Simulation summary

HSE06, on the structure from r²SCAN+rVV10, of the electrons alone, at long wavelengths run on Na3PO4 (space group Pmn21) finished: refractive index in HSE06 = 1.457, birefringence in HSE06 = 0.005 [measured: Na3PO4 (P-421c): refractive index = 1.493 (at 589 nm, least principal value)]
HSE06, on the structure from r²SCAN+rVV10, of the electrons alone, at long wavelengths run on TlTaBr5Cl3 (space group P1) finished: refractive index in HSE06 = 2.095, birefringence in HSE06 = 0.404